Computed values

formula; symmetry; case; functional; remark; result; experiment
a-(La2O3)0.235(TiO2)0.407(HfO2)0.358; -; -; r2SCAN+rVV10; a learned potential made the glass; "vibrational entropy (300 K) 2.57 k_B per atom; ZPE 64.0 meV/atom"; -
tetragonal Ti2Ni2GaBi; I-42d, No. 122; -; DFT (r2SCAN); -; "vibrational entropy at 50 K 12.6 J/(mol K); vibrational entropy at 100 K 50.4 J/(mol K); vibrational entropy at 200 K 124.8 J/(mol K); vibrational entropy at 298 K 178.2 J/(mol K); vibrational entropy at 600 K 278.4 J/(mol K); vibrational entropy at 1000 K 354.0 J/(mol K)"; -
cubic SrMnO3; -; -; harmonic phonons (r2SCAN, with PBEsol+U's Born charges); -; "ω_upper/ω_lower of the lowest phonon gap (r2SCAN, 1 if none) 1.19; zero-point energy EZP from r2SCAN phonons 61.1 meV/atom; vibrational entropy S_vib at 298 K (r2SCAN) 99.5 J/(mol K); constant-volume heat capacity at 298 K (r2SCAN, harmonic approximation) 99.5 J/(mol K); wavenumber of the octahedral tilting mode at the r2SCAN level (negative when imaginary) 63 1/cm"; -
ScNbC2; R-3m; -; DFT (r2SCAN); -; "E_hull 0.0 meV/atom; cohesion energy 7.17 eV per atom; N(EF) 0.13 per eV per atom; Sommerfeld constant without mass enhancement 1.24 mJ/(mol K²); calculated density 5.71 g/cm³"; -
Co10SiGe; Imm2; -; PBEsol+DMFT; -; γ 130.3 mJ/(mol K²); -
orthorhombic Pd14AuIn; Amm2, No. 38; -; DFT (r2SCAN); -; "E_hull 34 meV/atom; cohesion energy 4.06 eV per atom; N(EF) 1.14 per eV per atom; Sommerfeld constant without mass enhancement 43.0 mJ/(mol K²); calculated density 12.16 g/cm³; energy of formation including the spin-orbit interaction -0.115 eV per atom"; -
tetragonal Ni8Zn; I4/mmm, No. 139; -1% uniaxial strain along [110]; PBEsol+DMFT; -; γ 108.27 mJ/(mol K²); -
monoclinic Ca3Al2As4; C2/c, No. 15; -; DFT (r2SCAN); -; "vibrational entropy at 50 K 27.0 J/(mol K); vibrational entropy at 100 K 93.6 J/(mol K); vibrational entropy at 200 K 207.9 J/(mol K); vibrational entropy at 298 K 288.0 J/(mol K); vibrational entropy at 600 K 438.3 J/(mol K); vibrational entropy at 1000 K 551.7 J/(mol K)"; -
NiIrGa2; P4/mmm; -; DFT (r2SCAN); -; "E_hull 55 meV/atom; cohesion energy 4.75 eV per atom; N(EF) 0.33 per eV per atom; Sommerfeld constant without mass enhancement 3.12 mJ/(mol K²); calculated density 12.54 g/cm³; energy of formation including the spin-orbit interaction -0.368 eV per atom"; -
Ti2Ni4Ga3; C2/m; -; DFT (r2SCAN); -; "E_hull 72 meV/atom; cohesion energy 4.52 eV per atom; N(EF) 0.60 per eV per atom; Sommerfeld constant without mass enhancement 12.69 mJ/(mol K²); calculated density 7.64 g/cm³"; -
monoclinic Nb2RuPd6; C2/m, No. 12; -; DFT (r2SCAN); -; "E_hull 76 meV/atom; cohesion energy 5.18 eV per atom; N(EF) 0.74 per eV per atom; Sommerfeld constant without mass enhancement 15.66 mJ/(mol K²); calculated density 11.22 g/cm³"; -
tetragonal LaCoNiAs2; I-4m2, No. 119; -3% uniaxial strain along [001], other dimensions held; PBEsol+DMFT; -; γ 14.645 mJ/(mol K²); -
tetragonal Nb4Ir5; I4/mmm, No. 139; -; PBEsol+DMFT; -; γ 14.661 mJ/(mol K²); -
monoclinic Cu2InScO4; C2/m, No. 12; -; PET-OMAD-S (machine-learned potential); -; "lowest zone-centre optic mode frequency (negative when imaginary) 98.79 1/cm; average linear thermal expansion coefficient at 300 K 1.991 ppm/K; Grüneisen constant γ at 300 K 0.305; CP(T = 300 K) 160.64 J/(mol K); entropy at 298.15 K 191.76 J/(mol K)"; -
monoclinic LiV5Cl12; C2/m, No. 12; -; r2SCAN+U+rVV10; -; "E_hull 1 meV/atom; N(EF) 0.36 per eV per atom; Sommerfeld constant without mass enhancement 15.1 mJ/(mol K²); calculated density 2.97 g/cm³"; -
tetragonal HfTe4; P4/mcc, No. 124; -; DFT (r2SCAN); -; "lowest zone-centre optic mode frequency (negative when imaginary) 58.84 1/cm; average linear thermal expansion coefficient at 300 K 12.10 ppm/K; Grüneisen constant γ at 300 K 0.866; CP(T = 300 K) 123.60 J/(mol K); entropy at 298.15 K 221.00 J/(mol K)"; -
tetragonal PtAu8; I4/mmm, No. 139; -; DFT (r2SCAN); -; "E_hull 5 meV/atom; cohesion energy 3.67 eV per atom; N(EF) 0.26 per eV per atom; Sommerfeld constant without mass enhancement 5.58 mJ/(mol K²); calculated density 18.96 g/cm³; energy of formation including the spin-orbit interaction 0.004 eV per atom"; -
tetragonal EuZn2Ge2; P4/nmm, No. 129; -; DFT (r2SCAN); -; "E_hull 0.0 meV/atom; cohesion energy 3.03 eV per atom; N(EF) 0.29 per eV per atom; Sommerfeld constant without mass enhancement 3.40 mJ/(mol K²); calculated density 7.29 g/cm³"; -
LaPd2P; Cmcm; -; DFT (r2SCAN); -; "E_hull 122 meV/atom; cohesion energy 4.91 eV per atom; N(EF) 0.66 per eV per atom; Sommerfeld constant without mass enhancement 6.24 mJ/(mol K²); calculated density 8.08 g/cm³"; -
hexagonal Hf5GaSb3; P63/mcm, No. 193; -; DFT (r2SCAN); -; "E_hull 0.0 meV/atom; cohesion energy 5.32 eV per atom; N(EF) 0.35 per eV per atom; Sommerfeld constant without mass enhancement 7.38 mJ/(mol K²); calculated density 12 g/cm³; energy of formation including the spin-orbit interaction -0.628 eV per atom"; density 12.398 g/cm³ (hexagonal, X-ray density)
orthorhombic LaAg10Al2; Fmmm, No. 69; -; DFT (r2SCAN); -; "E_hull 34 meV/atom; cohesion energy 3.19 eV per atom; N(EF) 0.41 per eV per atom; Sommerfeld constant without mass enhancement 12.6 mJ/(mol K²); calculated density 8.71 g/cm³"; -
V3GaC; Cmcm; -; DFT (r2SCAN); -; "heat capacity at constant volume (50 K) 13.0 J/(mol K); heat capacity at constant volume (100 K) 46.0 J/(mol K); heat capacity at constant volume (200 K) 84.0 J/(mol K); heat capacity at constant volume (298 K) 100.5 J/(mol K); heat capacity at constant volume (600 K) 117.5 J/(mol K); heat capacity at constant volume (1000 K) 122.0 J/(mol K)"; -
a-Si0.56Ca0.44O0.932N0.419; -; -; r2SCAN+rVV10; a learned potential made the glass; "vibrational entropy (300 K) 1.91 k_B per atom; ZPE 88.4 meV/atom"; -
tetragonal Mo2Mn5SiB2; P4/mbm, No. 127; -; DFT (r2SCAN); -; "E_hull 177 meV/atom; cohesion energy 4.63 eV per atom; N(EF) 0.68 per eV per atom; Sommerfeld constant without mass enhancement 16.0 mJ/(mol K²); calculated density 7.60 g/cm³"; -